{"compound": "RbTbSe2(10-14) grown on lanthanum oxyorthosilicate (100)", "method": "r2SCAN+rVV10", "work of separation (WoS) [J m⁻²]": 0.71, "shortest interatomic distance across the interface [Å]": 2.17, "interface dipole barrier [eV]": 0.82}
{"compound": "PdSeO4", "space_group": "C2/c", "system": "+3.6% uniaxial strain along [100]", "method": "DD-RSH-CAM", "calculated min. direct gap [eV]": 5.633}
{"compound": "Y2RuRh", "space_group": "Fm-3m", "method": "r2SCAN", "volume-normalised absorption cross-section of a small spherical particle in water over 400–700 nm [μm²/μm³]": 22, "volume-normalised absorption cross-section of a small spherical particle in water over 700–1350 nm [μm²/μm³]": 6.3}
{"compound": "Au4In2Sb", "space_group": "P21/m", "method": "r2SCAN", "density of states within about 0.4 eV of the Fermi energy [states/eV per atom]": 0.387}
{"compound": "Ba2Si(BF4)2F6", "space_group": "R3", "method": "r2SCAN", "volume [A^3/atom]": 14}
{"compound": "ZnGe2F6", "space_group": "C2/c", "method": "HSE06", "electronic dielectric constant": 2.33, "refractive index (RI)": 1.53, "birefringence δ": 0.048, "sub-gap reflectivity R": 0.043, "electronic contribution to the polarizability [Å³ per formula unit]": 11.1}
{"compound": "Hf5AuZn4", "space_group": "P4/mmm", "method": "r2SCAN", "second-order elastic constant C11 [GPa]": 159, "second-order elastic constant C12 [GPa]": 109, "second-order elastic constant C13 [GPa]": 122, "second-order elastic constant C33 [GPa]": 155, "second-order elastic constant C44 [GPa]": 79.8, "second-order elastic constant C66 [GPa]": 71.8}
{"compound": "Ti2SnRu3O12", "space_group": "I41md", "method": "r2SCAN+U", "magnetization M [μB/atom]": 0.0}